Computed values

crystal & symmetry & theory & remark & bulk-to-shear modulus ratio & P-wave velocity VP [km s⁻¹] & shear wave velocity [km s⁻¹] & average sound velocity [km s⁻¹] & Debye temperature θD [K] & amorphous limit of the lattice thermal conductivity [W/mK] \\
\hline
Y2IrGeSi & C2/m & r²SCAN & metallic, and in good metals electrons carry most of the heat & 1.53 & 5.14 & 3.04 & 3.37 & 369 & 0.85 \\
La4Sb2N2Se & C2/m & r²SCAN+rVV10 & metallic, and in good metals electrons carry most of the heat & 1.72 & 3.55 & 2.03 & 2.26 & 219 & 0.45 \\
ordered Sc2SbTe0.5Se0.5 & P2/m & r²SCAN & metallic, and in good metals electrons carry most of the heat & 1.64 & 4.89 & 2.83 & 3.14 & 324 & 0.70 \\
Ce2WN4 & I4/mmm & r²SCAN & - & 1.86 & 6.22 & 3.48 & 3.88 & 482 & 1.3 \\
YRuF6 & R-3 & r²SCAN & - & 0.68 & 2.88 & 2.03 & 2.20 & 264 & 0.63 \\
La2Rh3PtGa4 & P-4m2 & r²SCAN & metallic, and in good metals electrons carry most of the heat & 3.80 & 4.30 & 1.90 & 2.14 & 239 & 0.63 \\
BiMg2O4 & C2/m & r²SCAN & metallic, and in good metals electrons carry most of the heat & 2.27 & 5.85 & 3.08 & 3.44 & 423 & 1.1 \\
C4H10CuN2O4 & C2/m & r²SCAN+rVV10 & - & 3.00 & 4.65 & 2.23 & 2.51 & 371 & 1.2 \\
cubic quadruple perovskite CaMn7O12 & - & r²SCAN+U & metallic, and in good metals electrons carry most of the heat & 2.50 & 7.74 & 3.96 & 4.43 & 611 & 1.9 \\
Hf6AlSn2 & P-62m & r²SCAN & metallic, and in good metals electrons carry most of the heat & 1.84 & 4.26 & 2.39 & 2.66 & 285 & 0.65 \\
Pt2Ga2Bi & I4/mmm & r²SCAN & metallic, and in good metals electrons carry most of the heat & 3.48 & 3.58 & 1.63 & 1.84 & 207 & 0.54 \\
Rb3PdF5 & P4/mbm & r²SCAN & - & 3.18 & 3.03 & 1.43 & 1.60 & 177 & 0.45 \\
BaMg2Sb2 & P-3m1 & r²SCAN+rVV10 & - & 1.46 & 4.20 & 2.51 & 2.78 & 260 & 0.51 \\
Sc2TiIn & Cmcm & r²SCAN & metallic, and in good metals electrons carry most of the heat & 1.78 & 5.18 & 2.94 & 3.26 & 348 & 0.79 \\
Ti2CuZn3 & Pmm2 & r²SCAN & metallic, and in good metals electrons carry most of the heat & 1.65 & 5.69 & 3.29 & 3.66 & 446 & 1.1 \\
La8RhIr5 & I-4 & r²SCAN & metallic, and in good metals electrons carry most of the heat & 3.71 & 3.10 & 1.38 & 1.56 & 157 & 0.37 \\